Task: estimate the HSE06 + SOC result for p-type conduction in ZrS2 (R-3m).
Answer: peak thermoelectric power factor per relaxation time at 300 K 11 ×10¹⁰ W/(m K² s), peak thermoelectric power factor per relaxation time at 600 K 28 ×10¹⁰ W/(m K² s) and peak thermoelectric power factor per relaxation time at 900 K 49 ×10¹⁰ W/(m K² s)